crystal; space group; theory; remark; result; experiment
Mg4VN4; P-1, triclinic; r2SCAN; -; "energy above the hull (EAH) 53 meV/atom; cohesive energy Ec 4.40 eV per atom; ρ 3.27 g/cc"; -
Na2LaAcS4; P2/m; r2SCAN+rVV10; -; "energy above the hull (EAH) 7 meV/atom; cohesive energy Ec 4.94 eV per atom; ρ 4.31 g/cc; spin-orbit-corrected formation energy per atom -2.114 eV per atom"; -
BaHg2(BO3)2; P-1, triclinic; r2SCAN; -; "energy above the hull (EAH) 80 meV/atom; cohesive energy Ec 4.86 eV per atom; ρ 6.71 g/cc; spin-orbit-corrected formation energy per atom -1.913 eV per atom"; -
Mg2AuGaSe4; I-42m, tetragonal; r2SCAN+rVV10; -; "energy above the hull (EAH) 77 meV/atom; cohesive energy Ec 3.55 eV per atom; ρ 5.24 g/cc; spin-orbit-corrected formation energy per atom -0.884 eV per atom"; -
C4H8CrO5; C2/c, monoclinic; r2SCAN+U+rVV10; -; "energy above the hull (EAH) 135 meV/atom; ρ 1.86 g/cc"; -
Tl2CuAsCl6; Fm-3m; r2SCAN; -; "energy above the hull (EAH) 28 meV/atom; cohesive energy Ec 2.79 eV per atom; ρ 5.13 g/cc; spin-orbit-corrected formation energy per atom -0.874 eV per atom"; -
cesium orthoborate; Pbam, orthorhombic; r2SCAN; -; "energy above the hull (EAH) 6 meV/atom; cohesive energy Ec 4.44 eV per atom; ρ 4.77 g/cc"; -
Rb2NaScCl6; Fm-3m, cubic; r2SCAN+rVV10; -; "energy above the hull (EAH) 0.0 meV/atom; cohesive energy Ec 3.91 eV per atom; ρ 2.77 g/cc"; -
Ca8AsP3Br4; R-3m; r2SCAN+rVV10; -; "energy above the hull (EAH) 4 meV/atom; cohesive energy Ec 4.14 eV per atom; ρ 3.11 g/cc"; -
Tl2LaP2S7; C2/m, monoclinic; r2SCAN+rVV10; -; "energy above the hull (EAH) 0.0 meV/atom; cohesive energy Ec 4.06 eV per atom; ρ 4.59 g/cc; spin-orbit-corrected formation energy per atom -0.901 eV per atom"; -
Sm10S19; P42/n, tetragonal; r2SCAN; 4f levels left out; "energy above the hull (EAH) 0.0 meV/atom; ρ 5.60 g/cc"; -
SrLaCuAlO5; Pbcm, orthorhombic; r2SCAN; -; "energy above the hull (EAH) 34 meV/atom; cohesive energy Ec 5.88 eV per atom; ρ 5.53 g/cc"; -
silver niobate; Cmcm, orthorhombic; r2SCAN; -; "energy above the hull (EAH) 25 meV/atom; cohesive energy Ec 5.63 eV per atom; ρ 6.82 g/cc"; AgNbO3 (phase not stated): density = 6.8 g/cm³ (theoretical (X-ray) density)
MgZn2Br6·6H2O; Immm, orthorhombic; r2SCAN+rVV10; -; "energy above the hull (EAH) 0.0 meV/atom; cohesive energy Ec 3.37 eV per atom; ρ 3.02 g/cc"; -
Li2CdSiO4; Pmn21; r2SCAN; -; "energy above the hull (EAH) 0.0 meV/atom; cohesive energy Ec 4.92 eV per atom; ρ 4.15 g/cc"; -
Li4Co3O7; P-1, triclinic; r2SCAN+U; -; "energy above the hull (EAH) 7 meV/atom; ρ 4.72 g/cc"; -
ScZrTaO6; P42nm, tetragonal; r2SCAN; -; "energy above the hull (EAH) 37 meV/atom; cohesive energy Ec 7.39 eV per atom; ρ 6.26 g/cc; spin-orbit-corrected formation energy per atom -3.530 eV per atom"; -
SrZr3O4F6; Fm-3m, cubic; r2SCAN; -; "energy above the hull (EAH) 0.0 meV/atom; cohesive energy Ec 6.53 eV per atom; ρ 5.49 g/cc"; -
CrGeSbO6; P42nm, tetragonal; r2SCAN+U; -; "energy above the hull (EAH) 0.0 meV/atom; ρ 6.15 g/cc; spin-orbit-corrected formation energy per atom -1.966 eV per atom"; -
AgAl2O2(AsO4); C2/c, monoclinic; r2SCAN; -; "energy above the hull (EAH) 70 meV/atom; cohesive energy Ec 5.10 eV per atom; ρ 4.39 g/cc"; -
KHoP4O12; C2/c, monoclinic; r2SCAN; 4f levels left out; "energy above the hull (EAH) 0.0 meV/atom; ρ 3.71 g/cc"; -
strontium magnesium fluoride; I41/a, tetragonal; r2SCAN; -; "energy above the hull (EAH) 65 meV/atom; cohesive energy Ec 5.14 eV per atom; ρ 3.68 g/cc"; SrMgF4 (Cmcm): density = 3.9 g/cm³ (X-ray density, X-ray powder diffraction)
C12H16O6; P-1, triclinic; r2SCAN+rVV10; -; "energy above the hull (EAH) 197 meV/atom; cohesive energy Ec 4.73 eV per atom; ρ 1.43 g/cc"; -
Rb2Zn3SiP4; C222, orthorhombic; r2SCAN; -; "energy above the hull (EAH) 18 meV/atom; cohesive energy Ec 2.89 eV per atom; ρ 3.82 g/cc"; -